{"formula": "cubic perovskite PbSnO3", "sg": "Pm-3m", "xc": "LDA", "remark": "doubtful", "volume of the unit cell [Å³]": 65.83, "number of atoms in the cell": 5}
{"formula": "CsCl-type argentous fluoride", "xc": "MACE-MPA-0 (machine-learned potential)", "unit cell volume [Å³]": 28.24, "number of atoms in the cell": 2, "volume per atom [Å³]": 14.12}
{"formula": "lonsdaleite elemental silicon", "xc": "SCAN", "cell volume [Å³]": 80.23, "number of atoms in the cell": 4}
{"formula": "RhLaB", "sg": "Pmma", "xc": "r2SCAN", "conventional cell volume [Å³]": 875.0, "number of formula units Z": 16}
{"formula": "K2TlAs", "sg": "Amm2", "xc": "PBEsol", "unit-cell volume (Z = 2) [Å³]": 282.8}
{"formula": "FeNaK2F6", "sg": "Fm-3m", "xc": "PBE", "unit-cell volume [Å³]": 606.0, "number of atoms in the cell": 40, "volume per atom [Å³]": 15.15}
{"formula": "CsCl-type cobalt monosilicide", "sg": "Pm-3m", "xc": "PBEsol", "unit cell volume (2 atoms) [Å³]": 21.06}
{"formula": "GaCa2As", "sg": "Cmcm", "xc": "r2SCAN", "unit cell volume (Z = 4) [Å³]": 441.9, "volume per atom [Å³]": 27.62}